cubic titanium(IV) oxide in Fm-3m by MACE-MPA-0 (machine-learned potential) → cell volume 112.8 Å³, number of atoms in the cell 12
cubic Y₆PtNi₁₂Au₄ in Im-3m by DFT-PBE → cell volume 763.1 Å³, number of formula units Z 2
orthorhombic Fr₂TeS₂ in Cmc2₁ by r²SCAN+rVV10 → cell volume (20 atoms) 745.2 Å³
tetragonal BaSr₂Cd in I4/mmm by PET-OMat-S (machine-learned potential) → cell volume V (16 atoms) 755.2 Å³